At the r²SCAN level, MgZr2Ga (space group P4/mmm) shows a L* of 76, a CIELAB a* of 1, a CIELAB b* of 0.00 and a C* (CIELAB color) of 1.
At the r²SCAN level, ScCuAg (space group P4/nmm) shows a L* of 77, a CIELAB a* of -7, a CIELAB b* of 7 and a C* (CIELAB color) of 11.
According to r²SCAN, Ta4W3 (space group Cm) has a L* of 78, a CIELAB a* of 0.00, a CIELAB b* of 2 and a C* (CIELAB color) of 2.
According to r²SCAN, ScPt4In3 (space group I4/mmm) has a L* of 80, a CIELAB a* of 3, a CIELAB b* of 11 and a C* (CIELAB color) of 11.
At the r2SCAN+rVV10 level, ZnC (space group P-3m1) shows a L* of 62, a CIELAB a* of 24, a CIELAB b* of -11 and a C* (CIELAB color) of 27.
At the r²SCAN level, PdSe2 (space group C2/m) shows a L* of 79, a CIELAB a* of -3, a CIELAB b* of 5 and a C* (CIELAB color) of 5.
According to r²SCAN, Zr2Fe3Ir (space group R-3m) has a L* of 80, a CIELAB a* of 2, a CIELAB b* of 4 and a C* (CIELAB color) of 4.
According to r²SCAN, Sr4Ca4Mg (space group I4/mmm) has a L* of 89, a CIELAB a* of -4, a CIELAB b* of 12 and a C* (CIELAB color) of 13.
At the r2SCAN+rVV10 level, MgRh2Bi4 (space group R-3m) shows a L* of 80, a CIELAB a* of 3, a CIELAB b* of 4 and a C* (CIELAB color) of 5.
According to r²SCAN, Ni3Cu2Ga2 (space group C2/m) has a L* of 81, a CIELAB a* of 0.00, a CIELAB b* of 7 and a C* (CIELAB color) of 7.
At the r2SCAN+rVV10 level, SrBiSb (space group P2_1/m) shows a L* of 78, a CIELAB a* of 2, a CIELAB b* of 4 and a C* (CIELAB color) of 4.
At the r²SCAN level, LaPd2 (space group P6/mmm) shows a L* of 78, a CIELAB a* of -5, a CIELAB b* of 1 and a C* (CIELAB color) of 5.